Simulation summary

| compound | symmetry | method | result |
|---|---|---|---|
| Sc3Ag | Immm | r2SCAN | principal EFG component V_zz at the Ag site -5.41 ×10²¹ V/m²; EFG asymmetry parameter η at the Ag site 0.69 |
| tetragonal LaRh2Al2 | I4/mmm | r2SCAN | principal EFG component V_zz at the Al site -0.32 ×10²¹ V/m²; EFG asymmetry parameter η at the Al site 0.00; Al quadrupolar coupling magnitude 1.13 MHz; highest pure quadrupole resonance frequency of aluminum 0.339 MHz |
| cubic ZrTiFe4 | F-43m | r2SCAN | principal EFG component V_zz at the Zr site 0.00 ×10²¹ V/m²; principal EFG component V_zz at the Ti site 0.00 ×10²¹ V/m²; principal EFG component V_zz at the Fe site -6.08 ×10²¹ V/m²; EFG asymmetry parameter η at the Fe site 0.00 |
| cubic WNi4Ru | F-43m | r2SCAN | principal EFG component V_zz at the W site 0.00 ×10²¹ V/m²; principal EFG component V_zz at the Ni site 0.31 ×10²¹ V/m²; EFG asymmetry parameter η at the Ni site 0.00; Ni quadrupolar coupling magnitude 1.21 MHz; highest pure quadrupole resonance frequency of nickel 0.607 MHz; principal EFG component V_zz at the Ru site 0.00 ×10²¹ V/m² |